Computed values

Q: What does r2SCAN give for Li3LaBi2S6 [C2/m]?
A: The field gradient Vzz (La) is 1.64 ×10²¹ V/m², the field gradient's asymmetry (La) is 0.00, the quadrupole coupling size (La) is 8.18 MHz, the highest NQR line (La) is 1.75 MHz, the field gradient Vzz (Bi) is 2.12 ×10²¹ V/m² and the field gradient's asymmetry (Bi) is 0.41.